Formula  Symmetry  Theory  Result
Na2POF5  Imm2  HSE  unit cell volume 266.6 Å³; number of formula units Z 2; volume per atom 14.81 Å³
NbSe  P-6m2  GGA-PBEsol  unit cell volume (Z = 1) 34.62 Å³
AgGaSSe  I212121  HISS  unit cell volume (Z = 4) 368.1 Å³
GaSeI  I4_1/a  r²SCAN  unit cell volume (Z = 32) 3402 Å³
ZnMoF6  I4/mmm  PET-OMat-S (machine-learned potential)  unit cell volume 263.4 Å³; number of atoms in the cell 16
BaGeF2I2  R-3m  DFT-LDA  unit cell volume (hexagonal axes) 469.7 Å³; number of atoms in the cell 18
beta-cristobalite SiO2  I-42d  r²SCAN  unit cell volume (12 atoms) 180.4 Å³
chalcopyrite BeSnAs2  I-42d  r²SCAN  unit cell volume 355.8 Å³; number of formula units Z 4